{"formula": "trigonal Sn4PbGe3", "sg": "P3m1, no. 156", "xc": "PBE", "unit cell volume (8 atoms) [Å³]": 257.7}
{"formula": "monoclinic Bi2ZnPdO6", "sg": "P2_1/c, no. 14", "xc": "r²SCAN", "cell volume (Z = 2) [Å³]": 249.8}